Crystal & Space group & Method & Energy at which direct absorption first reaches 1 per micrometre [eV] & Calculated blueshift of the absorption onset from the bandgap [eV] & Energy at which direct absorption first reaches 10 per micrometre [eV] & Absorption coefficient at 589 nm from direct transitions [per μm] & Ideal solar cell efficiency for a 0.5 μm thick absorber with direct absorption only [%] \\
\hline
BaV$_2$Cl$_6$ & P-31m & r2SCAN+U+rVV10 shifted to the HSE06 gap & 4.24 & 0.11 & 6.93 & 0.00 & 0.0 \\
PbAc$_2$Br$_8$ & C2/m & r2SCAN+rVV10 shifted to the HSE06 gap & 4.16 & 0.20 & 4.69 & 0.00 & 0.0 \\
PbCdIn2Cl6 & P4mm & r2SCAN shifted to the HSE06 gap with spin–orbit coupling & 3.50 & 0.31 & 3.56 & 0.00 & 1.1 \\
RbNa3S2 & C2/m & r2SCAN+rVV10 shifted to the HSE06 gap & 2.97 & 0.09 & 3.60 & 0.00 & 4.8 \\
CuCo(SO$_4$)$_2$ & P2$_1$/c & r2SCAN+U shifted to the HSE06 gap & 3.28 & 0.06 & 3.56 & 0.00 & 2.4 \\
CaAl$_2$Ge$_2$O$_8$ & P-3 & r2SCAN shifted to the HSE06 gap & 6.20 & 0.54 & 6.91 & 0.00 & 0.0 \\
Na$_3$LiWO$_5$ & P-1 & r2SCAN shifted to the HSE06 gap & 5.12 & 0.07 & 5.43 & 0.00 & 0.0 \\
vacancy-ordered layered perovskite Cs$_3$Bi$_2$Br$_9$ & - & r2SCAN+rVV10 shifted to the HSE06 gap & 3.19 & 0.07 & 3.51 & 0.00 & 2.7 \\
C12H8F3N3O & P-1 & r2SCAN+rVV10 shifted to the HSE06 gap & 3.42 & 0.07 & 3.59 & 0.00 & 1.6 \\
Be$_2$CoCl$_6$ & C2/c & r2SCAN+U shifted to the HSE06 gap & 4.69 & 0.05 & 5.68 & 0.00 & 0.0 \\
RbBiVI$_6$ & P312 & r2SCAN+U+rVV10 shifted to the HSE06 gap & 3.12 & 0.09 & 3.48 & 0.00 & 3.3 \\
TlH$_2$PO$_3$ & Pna2$_1$ & r2SCAN shifted to the HSE06 gap & 5.43 & 0.58 & 5.64 & 0.00 & 0.0 \\